Task: estimate the DFT (r2SCAN) result for a randomly mixed alloy of Cu2Cd0.5Co0.5SnS4 (I-42m, tetragonal).
Answer: enthalpy of mixing 4.5 meV atom⁻¹, Ω (regular solution model) 0.144 eV per shared site, net spin magnetization 0.00 μB/atom, mass per unit volume 4.71 g/cm³ and deviation from Vegard's law, (V − V_Vegard)/V_Vegard -0.1 %

Q: What does r2SCAN+rVV10 give for K3GaSb2 (Ibam, orthorhombic)?
A: The electron effective mass along a is 0.54 m_0, the electron effective mass along [001] is 0.72 m_0 and the effective mass of electrons along the crystallographic b axis is 0.73 m_0.

Q: What does r2SCAN+rVV10 give for TlGaBr4 (P21/c)?
A: The conduction-band effective mass at 16° from [101] is 1.3 m_0, the conduction-band effective mass at 15° from [10−1] is 1.3 m_0 and the effective mass of electrons along the crystallographic b axis is 2.2 m_0.

Q: What does r2SCAN+U give for Cs3PbCo2F9 (P-3m1)?
A: The theoretical minimum direct band gap is 4.02 eV and the theoretical Eg (with SOC) is 3.93 eV.

Task: estimate the r2SCAN+rVV10 result for MgZn4Se3Te2 (R3m).
Answer: theoretical minimum vertical band gap 1.123 eV

Q: What does r2SCAN+rVV10 give for C26H26Br2O2P2 (P-1, triclinic)?
A: The main component Vzz of the EFG tensor at P is 5.33 ×10²¹ V/m², the P quadrupolar asymmetry parameter ηQ is 0.02, the main component Vzz of the EFG tensor at O is 11.6 ×10²¹ V/m², the O quadrupolar asymmetry parameter ηQ is 0.83, the magnitude of e²qQ/h at the O site is 7.16 MHz and the O NQR frequency ν_NQR (highest line) is 1.95 MHz.

Task: estimate the hybrid DFT (HSE06) result for Pb3FeNb2O9 (P-3m1, trigonal).
Answer: maximum local spin moment 3.628 μ_B

Q: What does r2SCAN with HSE06 band edges give for the Ga2AsSb(001)–Mo2N interface (remark: this method failed its lab check)?
A: The Schottky barrier height for electrons is 0.01 eV and the Schottky barrier height for holes is 0.40 eV.

Task: estimate the r2SCAN+U result for BaNiNpO6 (C2, monoclinic).
Answer: Curie-Weiss temperature θCW -2.9 K

Q: What does hybrid DFT (HSE06) give for Ca5MnO6 (C2/m, monoclinic)?
A: The theoretical minimum direct band gap is 4.44 eV.

Task: estimate the HISS result for Rh2O3 (R-3c) (on the r2SCAN structure).
Answer: theoretical minimum direct band gap 3.87 eV
Experiment gives Rh2O3 (III, Pbca) a band gap of 1.2 eV.

Task: estimate the DFT (r2SCAN) result for a (001)-oriented film of NiCu3 (film thickness ca. 13 Å, Miller–Bravais indices {10-10} in the hexagonal parent, Ag substitution at the outermost Cu positions).
Answer: DOS within ~0.2 eV of EF 0.415 states/eV per atom